We ran r²SCAN on SrPtAgGa2 [P4/nmm] and found that its electrons per atom (filled shells, Ga 4p) is 2.4 and its band centre from the Fermi level (filled shells, Ga 4p) is -2.79 eV.
We ran r²SCAN on Sc4CSeS2 [P2/m] and found that its electrons per atom (filled shells, S 3p) is 4.8 and its band centre from the Fermi level (filled shells, S 3p) is -4.89 eV.
We ran r2SCAN+U on BaAgFeF7 [Cc] and found that its electrons per atom (filled shells, Ag 4d) is 9.3, its band centre from the valence band top (filled shells, Ag 4d) is -2.12 eV, its electrons per atom (filled shells, Ba 5p) is 6.0, its band centre from the valence band top (filled shells, Ba 5p) is -9.87 eV, its electrons per atom (filled shells, Fe 3d) is 5.5 and its band centre from the valence band top (filled shells, Fe 3d) is -5.97 eV.
We ran r²SCAN on PaO(OH)Se [P21/m] and found that its electrons per atom (filled shells, Pa 6d) is 1.7, its band centre from the valence band top (filled shells, Pa 6d) is -4.69 eV, its electrons per atom (filled shells, Pa 5f) is 1.5, its band centre from the valence band top (filled shells, Pa 5f) is -3.27 eV, its electrons per atom (filled shells, O 2p) is 4.7 and its band centre from the valence band top (filled shells, O 2p) is -5.01 eV.
When TiO [Cm] is calculated with r2SCAN+U, the electrons per atom (filled shells, Ti 3d) is 2.5, the band centre from the Fermi level (filled shells, Ti 3d) is -2.77 eV, the electrons per atom (filled shells, O 2p) is 5.0 and the band centre from the Fermi level (filled shells, O 2p) is -6.53 eV.
We ran r²SCAN on Hf2SnF11 [Ibam] and found that its electrons per atom (filled shells, Hf 5d) is 1.4, its band centre from the valence band top (filled shells, Hf 5d) is -6.42 eV, its electrons per atom (filled shells, Sn 5s) is 1.2, its band centre from the valence band top (filled shells, Sn 5s) is -4.77 eV, its electrons per atom (filled shells, Sn 5p) is 0.7 and its band centre from the valence band top (filled shells, Sn 5p) is -6.74 eV.
We ran r²SCAN on Co4BP3 [Pm] and found that its electrons per atom (filled shells, Co 3d) is 7.9, its band centre from the Fermi level (filled shells, Co 3d) is -2.54 eV, its electrons per atom (filled shells, B 2p) is 2.5, its band centre from the Fermi level (filled shells, B 2p) is -3.97 eV, its electrons per atom (filled shells, P 3p) is 3.5 and its band centre from the Fermi level (filled shells, P 3p) is -5.54 eV.
When Ti6PdSb2 [P-62m] is calculated with r²SCAN, the electrons per atom (filled shells, Sb 5p) is 3.8 and the band centre from the Fermi level (filled shells, Sb 5p) is -3.90 eV.
When Cs2Ga3(As3O10)(AsO4)2 [C2/c] is calculated with r²SCAN, the electrons per atom (filled shells, As 4s) is 0.5, the band centre from the valence band top (filled shells, As 4s) is -8.65 eV, the electrons per atom (filled shells, As 4p) is 1.2, the band centre from the valence band top (filled shells, As 4p) is -4.71 eV, the electrons per atom (filled shells, O 2p) is 5.0 and the band centre from the valence band top (filled shells, O 2p) is -2.31 eV.
We ran r²SCAN on ZrBeCd [Cmcm] and found that its electrons per atom (filled shells, Zr 4d) is 3.1, its band centre from the Fermi level (filled shells, Zr 4d) is -1.56 eV, its electrons per atom (filled shells, Cd 4d) is 9.9 and its band centre from the Fermi level (filled shells, Cd 4d) is -9.25 eV.
When Ca3LaPt2 [Pmc21] is calculated with r²SCAN, the electrons per atom (filled shells, La 5d) is 2.4, the band centre from the Fermi level (filled shells, La 5d) is -2.17 eV, the electrons per atom (filled shells, La 4f) is 0.2, the band centre from the Fermi level (filled shells, La 4f) is -2.30 eV, the electrons per atom (filled shells, Pt 5d) is 9.3 and the band centre from the Fermi level (filled shells, Pt 5d) is -3.22 eV.
When Rb5CuP2 [P63/mmc] is calculated with r2SCAN+rVV10, the electrons per atom (filled shells, Rb 4p) is 6.0, the band centre from the valence band top (filled shells, Rb 4p) is -12.61 eV, the electrons per atom (filled shells, Cu 3d) is 9.8, the band centre from the valence band top (filled shells, Cu 3d) is -2.23 eV, the electrons per atom (filled shells, P 3p) is 4.7 and the band centre from the valence band top (filled shells, P 3p) is -1.19 eV.
We ran r2SCAN+rVV10 on Pd2Bi5 [C2/c] and found that its electrons per atom (filled shells, Pd 4d) is 9.3, its band centre from the Fermi level (filled shells, Pd 4d) is -3.33 eV, its electrons per atom (filled shells, Bi 6s) is 1.9, its band centre from the Fermi level (filled shells, Bi 6s) is -10.92 eV, its electrons per atom (filled shells, Bi 6p) is 3.0 and its band centre from the Fermi level (filled shells, Bi 6p) is -3.16 eV.
We ran r²SCAN on Sc2Ti2CSb2 [I4/mmm] and found that its electrons per atom (filled shells, Sc 3d) is 2.0, its band centre from the Fermi level (filled shells, Sc 3d) is -2.31 eV, its electrons per atom (filled shells, Ti 3d) is 2.9, its band centre from the Fermi level (filled shells, Ti 3d) is -2.32 eV, its electrons per atom (filled shells, C 2p) is 3.4 and its band centre from the Fermi level (filled shells, C 2p) is -3.65 eV.
When Y3Ga4Ge2 [P-62m] is calculated with r²SCAN, the electrons per atom (filled shells, Ge 4s) is 1.3, the band centre from the Fermi level (filled shells, Ge 4s) is -9.05 eV, the electrons per atom (filled shells, Ge 4p) is 2.9 and the band centre from the Fermi level (filled shells, Ge 4p) is -3.11 eV.
When ScNi4Cd [F-43m] is calculated with r²SCAN, the electrons per atom (filled shells, Sc 3d) is 2.1, the band centre from the Fermi level (filled shells, Sc 3d) is -2.29 eV, the electrons per atom (filled shells, Ni 3d) is 8.9, the band centre from the Fermi level (filled shells, Ni 3d) is -1.87 eV, the electrons per atom (filled shells, Cd 4d) is 9.9 and the band centre from the Fermi level (filled shells, Cd 4d) is -9.13 eV.
We ran r²SCAN on PdAu3Bi4 [Pmm2] and found that its electrons per atom (filled shells, Pd 4d) is 9.4, its band centre from the Fermi level (filled shells, Pd 4d) is -2.87 eV, its electrons per atom (filled shells, Au 5d) is 9.7, its band centre from the Fermi level (filled shells, Au 5d) is -4.70 eV, its electrons per atom (filled shells, Bi 6s) is 1.9 and its band centre from the Fermi level (filled shells, Bi 6s) is -10.94 eV.
We ran r²SCAN on LaFeSn2 [P-1] and found that its electrons per atom (filled shells, Sn 5s) is 1.4, its band centre from the Fermi level (filled shells, Sn 5s) is -7.76 eV, its electrons per atom (filled shells, Sn 5p) is 2.9 and its band centre from the Fermi level (filled shells, Sn 5p) is -2.78 eV.
We ran r²SCAN on NiRu2Ir2 [C2/c] and found that its electrons per atom (filled shells, Ni 3d) is 8.8, its band centre from the Fermi level (filled shells, Ni 3d) is -2.19 eV, its electrons per atom (filled shells, Ru 4d) is 7.2, its band centre from the Fermi level (filled shells, Ru 4d) is -3.43 eV, its electrons per atom (filled shells, Ir 5d) is 7.8 and its band centre from the Fermi level (filled shells, Ir 5d) is -4.02 eV.
We ran r2SCAN+rVV10 on Cs2Li2BaI6 [C2/m] and found that its electrons per atom (filled shells, Cs 5p) is 6.0, its band centre from the valence band top (filled shells, Cs 5p) is -7.17 eV, its electrons per atom (filled shells, Ba 5p) is 6.0, its band centre from the valence band top (filled shells, Ba 5p) is -11.98 eV, its electrons per atom (filled shells, I 5p) is 5.7 and its band centre from the valence band top (filled shells, I 5p) is -0.84 eV.
We ran r²SCAN on Mn4Ni15Sb [P4/mmm] and found that its electrons per atom (filled shells, Mn 3d) is 5.7, its band centre from the Fermi level (filled shells, Mn 3d) is -2.56 eV, its electrons per atom (filled shells, Ni 3d) is 8.8, its band centre from the Fermi level (filled shells, Ni 3d) is -2.12 eV, its electrons per atom (filled shells, Sb 5s) is 1.6 and its band centre from the Fermi level (filled shells, Sb 5s) is -11.00 eV.
When La2Pt4ZnAs3 [P-4m2] is calculated with r²SCAN, the electrons per atom (filled shells, La 5d) is 2.2, the band centre from the Fermi level (filled shells, La 5d) is -2.92 eV, the electrons per atom (filled shells, La 4f) is 0.2, the band centre from the Fermi level (filled shells, La 4f) is -2.10 eV, the electrons per atom (filled shells, Pt 5d) is 8.9 and the band centre from the Fermi level (filled shells, Pt 5d) is -3.70 eV.
We ran r²SCAN on HoMo6Se8 [R-3] and found that its electrons per atom (filled shells, Ho 5d) is 1.7, its electrons per atom (filled shells, Mo 4d) is 5.2, its band centre from the Fermi level (filled shells, Mo 4d) is -2.46 eV, its electrons per atom (filled shells, Se 4p) is 4.4 and its band centre from the Fermi level (filled shells, Se 4p) is -3.59 eV.
We ran r2SCAN+rVV10 on KTaS4 [C2/c] and found that its electrons per atom (filled shells, K 3p) is 6.0, its band centre from the valence band top (filled shells, K 3p) is -13.15 eV, its electrons per atom (filled shells, Ta 5d) is 3.6, its electrons per atom (filled shells, S 3p) is 4.5 and its band centre from the valence band top (filled shells, S 3p) is -2.65 eV.